First-principles data

Within DFT (r2SCAN), AuCu2Zn (space group P4/nmm) is found to have a unit-cell volume (8 atoms) of 107.8 Å³ and a volume per atom of 13.47 Å³.